r2SCAN+D4 gives BiO2 (bismuth tetroxide) in C2/c, monoclinic a magnetization M of 0.00 μB per atom.